Computed values

Ba₃Sr₄Ca₅ in P1̄ by r²SCAN => Drude plasma energy ħΩ_p 1.40 eV, rms Fermi velocity ⟨v_F²⟩^(1/2) 2.00 ×10⁵ m/s, min. plasma freq. 1.24 eV, max. plasma freq. 1.53 eV
Yb4Bi3 in I-43d by r2SCAN+rVV10 => Drude plasma energy ħΩ_p 1.04 eV, rms Fermi velocity ⟨v_F²⟩^(1/2) 0.73 ×10⁵ m/s, resistivity–mean free path product (ρλ) 63.5 ×10⁻¹⁶ Ω m², charge-current spin polarization P_j 33 %
HfTi₃In₂C₂ in P3m1 by r²SCAN => Drude plasma energy ħΩ_p 3.69 eV, rms Fermi velocity ⟨v_F²⟩^(1/2) 5.51 ×10⁵ m/s, resistivity–mean free path product (ρλ) 20.3 ×10⁻¹⁶ Ω m², min. plasma freq. 1.73 eV, max. plasma freq. 4.35 eV, electrical resistivity times electron mean free path (ρ·λ) for transport along the best axis 14.7 ×10⁻¹⁶ Ω m²
Ca4PdAu in C2/c by r²SCAN => Drude plasma energy ħΩ_p 2.93 eV, rms Fermi velocity ⟨v_F²⟩^(1/2) 4.31 ×10⁵ m/s, resistivity–mean free path product (ρλ) 26.5 ×10⁻¹⁶ Ω m², min. plasma freq. 2.48 eV, max. plasma freq. 3.54 eV, electrical resistivity times electron mean free path (ρ·λ) for transport along the best axis 18.9 ×10⁻¹⁶ Ω m²
CaAu₈Al₄ in I4/mmm by r²SCAN => Drude plasma energy ħΩ_p 5.42 eV, rms Fermi velocity ⟨v_F²⟩^(1/2) 8.33 ×10⁵ m/s, resistivity–mean free path product (ρλ) 14.5 ×10⁻¹⁶ Ω m², min. plasma freq. 5.35 eV, max. plasma freq. 5.57 eV, electrical resistivity times electron mean free path (ρ·λ) for transport along the best axis 13.6 ×10⁻¹⁶ Ω m²
Zr₄CuAg in P4/mmm by r²SCAN => Drude plasma energy ħΩ_p 3.16 eV, rms Fermi velocity ⟨v_F²⟩^(1/2) 3.70 ×10⁵ m/s, resistivity–mean free path product (ρλ) 19.9 ×10⁻¹⁶ Ω m², min. plasma freq. 2.79 eV, max. plasma freq. 3.33 eV, electrical resistivity times electron mean free path (ρ·λ) for transport along the best axis 17.1 ×10⁻¹⁶ Ω m²
Ti₃Pd₂Zn in P4mm by r²SCAN => Drude plasma energy ħΩ_p 3.44 eV, rms Fermi velocity ⟨v_F²⟩^(1/2) 3.30 ×10⁵ m/s, resistivity–mean free path product (ρλ) 14.4 ×10⁻¹⁶ Ω m², min. plasma freq. 2.79 eV, max. plasma freq. 3.72 eV, electrical resistivity times electron mean free path (ρ·λ) for transport along the best axis 12.4 ×10⁻¹⁶ Ω m²
dicopper antimonide (Cu₂Sb) in C2/m by r2SCAN+rVV10 => Drude plasma energy ħΩ_p 6.06 eV, rms Fermi velocity ⟨v_F²⟩^(1/2) 8.75 ×10⁵ m/s, resistivity–mean free path product (ρλ) 12.4 ×10⁻¹⁶ Ω m², min. plasma freq. 5.23 eV, max. plasma freq. 6.48 eV, electrical resistivity times electron mean free path (ρ·λ) for transport along the best axis 11.1 ×10⁻¹⁶ Ω m²
Y2ScRu3 in Cmmm by r²SCAN => Drude plasma energy ħΩ_p 6.21 eV, rms Fermi velocity ⟨v_F²⟩^(1/2) 6.43 ×10⁵ m/s, resistivity–mean free path product (ρλ) 8.79 ×10⁻¹⁶ Ω m², min. plasma freq. 6.00 eV, max. plasma freq. 6.43 eV, electrical resistivity times electron mean free path (ρ·λ) for transport along the best axis 8.19 ×10⁻¹⁶ Ω m²
LaMn2Rh3 in P6/mmm by r²SCAN => Drude plasma energy ħΩ_p 3.15 eV, rms Fermi velocity ⟨v_F²⟩^(1/2) 3.28 ×10⁵ m/s, resistivity–mean free path product (ρλ) 17.9 ×10⁻¹⁶ Ω m², min. plasma freq. 2.74 eV, max. plasma freq. 3.85 eV, electrical resistivity times electron mean free path (ρ·λ) for transport along the best axis 12.9 ×10⁻¹⁶ Ω m²
Sn₄SbP₂ in R3̄m by r2SCAN+rVV10 => Drude plasma energy ħΩ_p 4.71 eV, rms Fermi velocity ⟨v_F²⟩^(1/2) 8.67 ×10⁵ m/s, resistivity–mean free path product (ρλ) 20.6 ×10⁻¹⁶ Ω m², min. plasma freq. 3.49 eV, max. plasma freq. 5.22 eV, electrical resistivity times electron mean free path (ρ·λ) for transport along the best axis 17.2 ×10⁻¹⁶ Ω m²
SrPd2Pt3 in P6/mmm by r²SCAN => Drude plasma energy ħΩ_p 4.77 eV, rms Fermi velocity ⟨v_F²⟩^(1/2) 5.42 ×10⁵ m/s, resistivity–mean free path product (ρλ) 12.5 ×10⁻¹⁶ Ω m², min. plasma freq. 4.56 eV, max. plasma freq. 5.17 eV, electrical resistivity times electron mean free path (ρ·λ) for transport along the best axis 9.48 ×10⁻¹⁶ Ω m²